When GaIr2Ta2Sb in I-42d is calculated with DFT-r2SCAN, the one-dimensional rms displacement of Ta atoms at 298 K is 0.054 Å, the one-dimensional rms displacement of Ir atoms at 298 K is 0.055 Å, the one-dimensional rms displacement of Ga atoms at 298 K is 0.069 Å and the one-dimensional rms displacement of Sb atoms at 298 K is 0.059 Å.
When H in an interstitial position in PtTeSe4 in C2/m is calculated with DFT-HSE06, the charge-state transition level (−/+) referenced to the VBM is 0.17 eV and the charge-state transition level (−/+) under the CBM is 0.25 eV.
When NbTaHf2Ge2 in Immm is calculated with DFT-r2SCAN, the abs(CQ) for Ta is 845 MHz, the highest-frequency Ta NQR line is 177 MHz, the principal EFG component Vzz at the Nb site is -4.09 ×10²¹ V/m², the electric field gradient asymmetry η at the niobium nucleus is 0.49, the abs(CQ) for Nb is 31.6 MHz and the highest-frequency Nb NQR line is 5.16 MHz.
When Ba2NpRuO6 in Fm-3m is calculated with DFT-r2SCAN, the hole effective density of states (Nv) at room temperature is 1.1e+20 cm^-3, the ΔE to next VB (same spin) is 0.00 eV and the splitting between the highest spin-up and highest spin-down valence states is 0.41 eV.
When Ir3RhLa6 in P2_1/m is calculated with DFT-r2SCAN, the V/N is 28.8 Å^3/atom.
We ran r2SCAN with HSE06 band edges on K on AlGaAs2(110) (remark: this method failed a lab check: a barrier's change between two contacts on one III–V crystal; this method failed a lab check: a barrier's change between two nitrides or other such compounds on Si or Ge) and found that its n-type barrier height is 0.78 eV and its p-type barrier height is 0.96 eV.
We ran r2SCAN+rVV10 shifted to the HSE06 gap on CrSAt in Pmmn and found that its theoretical absorption onset energy minus bandgap is 0.20 eV, its direct absorption coefficient at 589 nm is 14 per μm and its limiting efficiency of a 0.5-micrometre-thick solar cell based on the direct absorption spectrum is 25.8 %.
When InPt3Mg2Y3 in Amm2 is calculated with DFT-r2SCAN, the NN Mg–Pt separation is 2.69 Å, the NN Pt–In separation is 2.79 Å and the NN Y–Pt separation is 2.98 Å.
We ran r2SCAN+rVV10 on amorphous hafnium tantalum oxide (Ta/(Hf+Ta) = 0.5) (remark: a learned potential made the glass) and found that its Cahill–Pohl κ_min at room temperature is 0.87 W/(m·K), its glass-limit thermal conductivity from Cahill's formula for T ≫ ΘD is 0.95 W/(m·K), its longitudinal sound velocity is 4.57 km/s and its transverse speed of sound is 2.37 km/s.
When Ni5Pt3 in P4/mmm is calculated with DFT-PBEsol, the formation enthalpy is -0.04 eV/atom.
When BS in P-3m1 is calculated with r2SCAN + spin-orbit coupling, the magnitude of the valence-band spin splitting is 0.00 meV, the valence-band spin-splitting strength αv is 0.00 eV Å, the CB spin splitting is 0.00 meV and the linear spin-splitting coefficient of the conduction band is 0.00 eV Å.
When a defect pair of O at the C position and a C vacancy in 4H-silicon carbide in P6_3mc is calculated with DFT-r2SCAN, the metastable charge-state transition level (3+/4+) referenced to the VBM is -0.17 eV and the metastable charge-state transition level (2+/3+) referenced to the VBM is -0.07 eV.
When Sn2AuPdBa in P4/nmm is calculated with DFT-r2SCAN, the electron occupation of the 5p subshell per barium atom is 6.0, the mean energy of the filled barium 5p states measured from the Fermi level is -13.48 eV, the electron occupation of the 4d subshell per palladium atom is 9.4, the mean energy of the filled palladium 4d states measured from the Fermi level is -3.18 eV, the electron occupation of the 5d subshell per gold atom is 9.7 and the mean energy of the filled gold 5d states measured from the Fermi level is -4.67 eV.
We ran DFT-r2SCAN on GaNi4Si in Pmc2_1 and found that its colour parameter L* is 79, its CIE a* is 0.00, its b* is 9 and its C*ab is 9.
When Sc2BC2 in I4/mmm is calculated with DFT-r2SCAN, the highest phonon energy ħω_max is 170 meV.
When Ni2HTeO6 in P1 is calculated with r2SCAN+U, the ΔE to next VB (same spin) is 0.32 eV.
We ran revPBE+D3 on α-zirconium and found that its bulk elastic modulus is 100 GPa. Experimentally, it has a bulk modulus of 94.9 GPa (298 K).
We ran DFT-r2SCAN on Sn3InAu4La2 in P-4m2 and found that its ε2 at 3 eV excluding the intraband (Drude) term is 13 and its ε2 at 5 eV excluding the intraband (Drude) term is 6.8.
When Zn2Sc2Ge3 in C2/m is calculated with DFT-r2SCAN, the colour parameter L* is 76, the CIE a* is 2, the b* is 0.00 and the C*ab is 2.
When Sr2GdCu2RuO8 (Ru-1212) in P4/mmm is calculated with r2SCAN+U, the theoretical Eg^dir is 0.66 eV.
When Bi3SbTe6 in R-3m is calculated with r2SCAN+rVV10, the energy spacing of the two uppermost valence bands is 0.82 eV.
We ran r2SCAN+rVV10 on Tl2YbP2S7 in C2/m and found that its NN P–S separation is 2.00 Å, its NN Yb–S separation is 2.74 Å and its NN Tl–S separation is 3.03 Å.
We ran DFT-r2SCAN on GaRuCoTi in F-43m and found that its intensity reflection coefficient at 450 nm is 57 %, its intensity reflection coefficient at 550 nm is 51 %, its intensity reflection coefficient at 633 nm is 54 % and its intensity reflection coefficient at 650 nm is 55 %.
We ran r2SCAN+rVV10 on WCoB in Pnma and found that its net magnetic moment μ is 0.00 μB per atom.